Zr3O2 (No. 167) was studied in DFT (r2SCAN), where its minimum eigenvalue of the electron-phonon resistivity tensor ρ_e-ph at 300 K equals 56.12 μΩ cm.